Computed values

monoclinic BiSb3O2S4 (Cm, #8) | WC | volume of the conventional unit cell: 424.5 Å³ | number of atoms in the cell: 20
tetragonal AgLiO (I4/mmm, #139) | PBE | volume of the conventional unit cell: 328.6 Å³ | number of formula units Z: 8
zincblende MgSe | rSCAN | volume of the conventional unit cell (Z = 4): 209.0 Å³
D03 GaFe3 (Fm-3m, #225) | HISS | volume of the conventional unit cell: 204.8 Å³ | number of atoms in the cell: 16 | volume per atom: 12.80 Å³
hexagonal Be3PtMn2 (P6_3/mmc, #194) | r2SCAN | volume of the conventional unit cell: 136.8 Å³ | number of atoms in the cell: 12 | volume per atom: 11.40 Å³
beta-Ge3N4 (P63/m) | revPBE | volume of the conventional unit cell (Z = 2): 184.4 Å³
hexagonal Li5BCH2 (P-6m2, #187) | r2SCAN | volume of the conventional unit cell: 89.82 Å³ | number of atoms in the cell: 9 | volume per atom: 9.980 Å³
rhombohedral Sc2Se2S (R-3m, #166) | r2SCAN+rVV10 | volume of the conventional unit cell (hexagonal axes): 343.6 Å³ | number of formula units Z: 3
CaTi2O5 (C2) | PBEsol | volume of the conventional unit cell (Z = 6): 563.5 Å³
rhombohedral PbEuTe2 (R-3m, #166) | SevenNet-0 (machine-learned potential) | volume of the conventional unit cell (hexagonal axes, 12 atoms): 427.9 Å³ | volume per atom: 35.66 Å³
orthorhombic WP | r2SCAN | volume of the conventional unit cell (8 atoms): 116.3 Å³
tetragonal Rh3Hf2 (I4/mmm, #139) | r2SCAN | volume of the conventional unit cell (Z = 2): 165.3 Å³